{"compound": "amorphous Hf75Si17La8 oxide", "method": "r2SCAN with HSE06's shift", "remark": "a learned potential made the glass", "calculated optical band gap (Tauc) [eV]": 5.653, "index of refraction at 633 nm": 1.992}
{"compound": "Ni3Ca2P4", "space_group": "P-4m2, No. 115", "system": "Pt_Ni defect (site 1 of 3), 1-in-12 replacement", "method": "OFR2", "remark": "doubtful: it includes the strain energy of another functional's geometry", "substitution energy [eV]": 0.21}
{"compound": "(100)-oriented ordered Sn0.5Ge0.5S2 surface", "space_group": "I-4, No. 82", "method": "r²SCAN", "surface energy γ [J/m^2]": 0.43}
{"compound": "Mn5Si3", "space_group": "P6_3/mcm, No. 193", "method": "GGA-PBEsol", "remark": "doubtful: the average over energy may be far from the value at the Fermi level itself, and can even change the other way", "density of states within about 0.4 eV of the Fermi energy [states/eV per atom]": 1.181}
{"compound": "KErO2", "space_group": "R-3m", "method": "r²SCAN", "Fröhlich α (electrons)": 2.70, "e⁻ polaron binding energy [meV]": 176, "effective mass of the electron polaron [mₑ]": 1.2, "hole Fröhlich coupling constant": 4.22, "hole polaron stabilization energy [meV]": 279, "polaron effective mass mp* (holes) [mₑ]": 6.2}
{"compound": "RaVSe3", "space_group": "Cmc21", "method": "r2SCAN + spin-orbit coupling", "spin-only saturation magnetization μ₀M_s [T]": 0.09}
{"compound": "V2CaO6", "space_group": "C2/m, No. 12", "method": "revPBE+D3", "remark": "it relaxed far from the starting structure", "E_f [eV/atom]": -2.47, "measured": "formation enthalpy = -2329.3 kJ/mol (single crystal, 298 K)"}
{"compound": "cubic Nd2O3", "method": "r²SCAN", "energy spacing of the two uppermost valence bands [eV]": 0.00}
{"compound": "W11V5", "space_group": "P4/mmm, No. 123", "method": "r²SCAN", "V 3d orbital occupancy per atom": 3.9, "normalized first moment of the occupied V 3d projected density of states about EF [eV]": -1.68, "W 5d orbital occupancy per atom": 5.0, "normalized first moment of the occupied W 5d projected density of states about EF [eV]": -2.56}
{"compound": "Y3MgCu4", "space_group": "R-3m", "method": "r²SCAN", "Y 4d orbital occupancy per atom": 2.4, "normalized first moment of the occupied Y 4d projected density of states about EF [eV]": -2.01, "Cu 3d orbital occupancy per atom": 9.7, "normalized first moment of the occupied Cu 3d projected density of states about EF [eV]": -3.13}
{"compound": "Cu2SrO3", "space_group": "Cmmm, No. 65", "system": "temperature: 600 K", "method": "r²SCAN", "κ-weighted median phonon group velocity for transport along the least conductive direction [km s⁻¹]": 2.0, "median heat-carrier lifetime in the least thermally conductive direction [ps]": 3.1}
{"compound": "V6AuAs", "space_group": "Pm-3", "method": "r²SCAN", "absolute value of eQV_zz/h at the arsenic nucleus [MHz]": 12.7, "highest As NQR frequency [MHz]": 6.34}
{"compound": "BiLu3O6", "space_group": "Ia-3, No. 206", "method": "HSE", "calculated electronic band gap [eV]": 3.46}
{"compound": "La3TeI7", "space_group": "P3m1, No. 156", "method": "HSE06 with spin-orbit coupling", "direct–fundamental bandgap difference ΔEg in HSE06 with SOC [eV]": 0.01, "HSE06 overall share of valence-band-edge spins along a single axis [%]": 50, "HSE06 VBM valley splitting [meV]": 0.000}
{"compound": "In2Pd2Y", "space_group": "P2_1/m, No. 11", "method": "r²SCAN", "reflectance (λ = 450 nm) [%]": 48, "reflectance (λ = 550 nm) [%]": 49, "reflectance (λ = 633 nm) [%]": 52, "reflectance (λ = 650 nm) [%]": 54}
{"compound": "elpasolite CuKCs2F6", "system": "biaxial ε∥ = -2.4%, (111) plane", "method": "MACE-MPA-0 (machine-learned potential)", "softest optical mode frequency at q = 0 (negative if unstable) [cm-1]": 55.03}
{"compound": "CuRuHf4", "space_group": "P4/mmm, No. 123", "method": "r²SCAN", "free-carrier plasma energy without interband screening [eV]": 4.15, "unscreened plasma energy (minimum over polarisation directions) [eV]": 2.73, "lowest plasmon energy [eV]": 16.76, "solar absorptance at zero transmittance [%]": 44, "VLT (10 nm film) [%]": 24, "hyperbolic spectral bandwidth Δ(ħω) [eV]": 0.00}
{"compound": "ZnCoTi(PO4)3", "space_group": "R3c", "system": "at 300 K", "method": "r2SCAN+U", "lattice heat conductivity [W m-1 K-1]": 1.9, "isotopically pure lattice thermal conductivity [W m-1 K-1]": 1.9, "phonon thermal conductivity κph in grains of size 100 nm [W m-1 K-1]": 1.6, "lattice thermal diffusivity (D_lat) [mm²/s]": 0.81, "CV [MJ/(m³ K)]": 2.29, "heat-capacity-weighted anharmonic phonon linewidth as a percentage of frequency": 4.1}
{"compound": "Zn2Ag10La", "space_group": "Fmmm, No. 69", "method": "r²SCAN", "lowest principal value of ρe-ph at 300 K from r2SCAN with any correction for spin-orbit interaction [μΩ-cm]": 15.54}
{"compound": "GaSrSi", "space_group": "Pmmm, No. 47", "method": "r²SCAN", "reflectance (λ = 450 nm) [%]": 46, "reflectance (λ = 550 nm) [%]": 36, "reflectance (λ = 633 nm) [%]": 31, "reflectance (λ = 650 nm) [%]": 32}
{"compound": "Ti6CBi", "space_group": "R-3m, No. 166", "method": "r²SCAN", "calculated band gap with SOC [eV]": 0.00}
{"compound": "ZnNi4Ca2P3", "space_group": "P-4m2, No. 115", "system": "Vac_P⁰ defect (5-fold site), relative to the pure elements, supercell of 30 atoms", "method": "r²SCAN", "formation energy E_f [eV]": 3.33}
{"compound": "V2NiO6", "space_group": "C2/c, No. 15", "system": "temperature: 300 K", "method": "r2SCAN+U", "cutoff frequency for 50% of the phonon heat transport in 100 nm grains [cm-1]": 89, "cutoff frequency for 90% of the phonon heat transport in 100 nm grains [cm-1]": 568}
{"compound": "PtP2Br8", "space_group": "C2/m", "method": "r2SCAN+rVV10", "energy spacing of the two uppermost valence bands [eV]": 0.22}